defect chalcopyrite CdIn2Te4 (I-4) | r²SCAN+rVV10 | F_vib(50 K): 18 meV/atom | F_vib(100 K): 9 meV/atom | F_vib(200 K): -22 meV/atom | F_vib(298 K): -64 meV/atom | F_vib(600 K): -240 meV/atom | F_vib(1000 K): -532 meV/atom
Rb2TlLaCl6 (P21/c) | r²SCAN+rVV10 | electric field gradient V_zz at La: -1.74 ×10²¹ V/m² | quadrupole asymmetry parameter for lanthanum: 0.75 | magnitude of the La quadrupole coupling constant: 8.67 MHz | highest La NQR frequency: 1.75 MHz
tetragonal La2Pd3PtSn4 (P-4m2) | DFT (r2SCAN) | electric field gradient V_zz at La: 2.27 ×10²¹ V/m² | quadrupole asymmetry parameter for lanthanum: 0.46 | magnitude of the La quadrupole coupling constant: 11.3 MHz | highest La NQR frequency: 2.37 MHz
hexagonal SbPoCl (P63mc), at T = 300 K | r²SCAN+rVV10 | wavenumber below which vibrational modes carry 50% of the heat current: 35 cm^-1 | wavenumber below which vibrational modes carry 90% of the heat current: 99 cm^-1
RhNi2Al3 (P4/mmm) | MACE-MPA-0 (machine-learned potential) | bulk elastic modulus: 180 GPa
double perovskite Ba2MnWO6 | r²SCAN+U | modulus of rigidity: 68 GPa | modulus of elasticity: 175 GPa
tetragonal ScNbSi (100) (P4/nmm), film 3.8 angstroms in thickness | optB86b-vdW | density of states within about 0.2 eV of the Fermi energy: 1.112 states/eV per atom
Sc6PdP2Se3 (C2/m) | DFT (r2SCAN) | g(E_F): 0.51 per eV per atom